DFT results

[r2SCAN meta-GGA] monoclinic indium orthotantalate (InTaO4) [C2/m]: energy offset between the first and second valence bands = 0.04 eV
[r2SCAN meta-GGA] rhombohedral Na3In3TeS8 [R-3m]: energy offset between the first and second valence bands = 0.81 eV
[r2SCAN meta-GGA] triclinic Sr7V4Te12O41 [P-1]: energy offset between the first and second valence bands = 0.00 eV
[r²SCAN+rVV10] monoclinic C14H14N6O [Cc]: energy offset between the first and second valence bands = 0.00 eV
[r²SCAN+rVV10] monoclinic C6H4Br2ClN [P21/c]: energy offset between the first and second valence bands = 0.00 eV
[r2SCAN meta-GGA] Rb2TcH9 [P-62m]: energy offset between the first and second valence bands = 0.00 eV
[r2SCAN meta-GGA] rhombohedral YAg(SeO4)2 [R-3]: energy offset between the first and second valence bands = 0.00 eV
[r2SCAN meta-GGA] rhombohedral MgRh2SnO6 [R3]: energy offset between the first and second valence bands = 0.03 eV